Sc4FeSe (Pnma, #62) / r²SCAN / net magnetic moment μ 0.00 μ_B/atom
a-Si40Te8Se52 / r2SCAN+rVV10 (remark: a learned potential made the glass; its conductivities tend to be high) / Cahill minimum lattice thermal conductivity at 300 K 0.30 W m⁻¹ K⁻¹ / high-temperature minimum thermal conductivity (Cahill model) 0.30 W m⁻¹ K⁻¹ / longitudinal acoustic velocity 2.55 km s⁻¹ / transverse sound velocity 1.41 km s⁻¹
safflorite (CoAs2) (Pnnm, #58) / r²SCAN / absorption cross section per unit volume of a small sphere in water from 400 to 700 nm 5.3 μm²/μm³ / absorption cross section per unit volume of a small sphere in water from 700 to 1350 nm 2.5 μm²/μm³
In2AsSb (P4/nmm), started as Pmmn / PBEsol / relative energy vs. the P4/nmm polymorph 0.00 meV atom⁻¹
Hf2TiNi4Sb4 (I-42m, #121) / r²SCAN (remark: signs depend on the cell's orientation) / ionic contribution to the electro-optic coefficient r41 -0.47 pm/V / ionic contribution to the electro-optic coefficient r63 -0.47 pm/V
GaGeO3 (P-31m, #162), n-type carriers / r2SCAN + SOC / Seebeck coefficient α for a doping density of 1e+18/cm³ at 300 K -339 μV K⁻¹ / Seebeck coefficient α for a doping density of 1e+19/cm³ at 300 K -156 μV K⁻¹ / Seebeck coefficient α for a doping density of 1e+20/cm³ at 300 K -43 μV K⁻¹
Sr3BiP(001) (Pnma, #62), outermost layer 2 Sr, subsurface Sr / r2SCAN+rVV10 / outward relaxation of surface Sr atoms relative to the slab center -0.34 Å
LiOH·H2O (C2/m, #12) / HSE06 / optical dielectric constant 2.20 / optical index n 1.48 / double refraction 0.072 / below-gap reflectance 0.038 / electronic polarizability 3.00 Å³ per formula unit [experiment: refractive index = 1.46 (monoclinic, at 589 nm, least principal value, 298 K)]
TiV2C (Cmcm, #63) / r²SCAN (remark: metallic, and in good metals electrons carry most of the heat) / electron thermal conductivity k_e at 300 K (WF law) 15 W m⁻¹ K⁻¹ / ratio of bulk modulus to shear modulus 1.83 / longitudinal speed of sound 8.16 km s⁻¹ / shear sound velocity 4.58 km s⁻¹ / v_m 5.10 km s⁻¹ / Debye temperature 674 K / amorphous limit of the lattice thermal conductivity 1.9 W m⁻¹ K⁻¹
TiTaC2 (P4/mmm, #123) / r²SCAN / elastic compliance sum S11 + S12 at 0 K 1.39 1/TPa / S13 at 0 K -0.27 1/TPa / S33 at 0 K 1.64 1/TPa
Heusler HoAg2In / r²SCAN / Fermi-level DOS projected onto Ho 5d orbitals (per eV per Ho atom) 0.72 / Fermi-level DOS projected onto Ag 4d orbitals (per eV per Ag atom) 0.046 / Fermi-level DOS projected onto In 5s orbitals (per eV per In atom) 0.019 / Fermi-level DOS projected onto In 5p orbitals (per eV per In atom) 0.32
Zr3Fe2Zn3 (P-62m, #189) / r²SCAN / net magnetic moment μ 0.40 μ_B/atom
EuHBr (P4/nmm, #129) / r²SCAN / electric field gradient V_zz at Eu 5.01 ×10²¹ V/m² / Eu-site field-gradient asymmetry parameter 0.00 / absolute value of the nuclear quadrupole coupling constant of europium 109 MHz / max. NQR freq. (Eu) 32.8 MHz / electric field gradient V_zz at H -0.016 ×10²¹ V/m² / H-site field-gradient asymmetry parameter 0.00
Mg2Pd3Sn (P-3m1, #164) / PBEsol / lowest zone-centre optic mode frequency (negative when imaginary) 84.60 cm⁻¹ / phonon-induced electrical resistivity parallel to the basal plane at 300 K 8.806 μΩ·cm / phonon-limited resistivity along the c axis at 300 K 8.330 μΩ·cm / EPC constant λ 0.333 / mean free path l_e of conduction electrons at 300 K 13.04 nm
InAl4N5 (R-3m, #166), -1.6% isotropic strain within the (0001) plane / PBEsol / lowest zone-centre optic mode frequency (negative when imaginary) 119.9 cm⁻¹ / lattice thermal conductivity at 300 K, averaged over x, y and z 23.14 W m⁻¹ K⁻¹ / lattice thermal conductivity perpendicular to the c axis at 300 K 27.79 W m⁻¹ K⁻¹ / c-axis lattice thermal conductivity at 300 K 13.86 W m⁻¹ K⁻¹ / direction-averaged lattice contribution to the thermal conductivity at 300 K with every element isotopically pure 23.17 W m⁻¹ K⁻¹
Co3Si4O10(OH)2 (P-1, #2) / r2SCAN+U+rVV10 / theoretical band gap 3.39 eV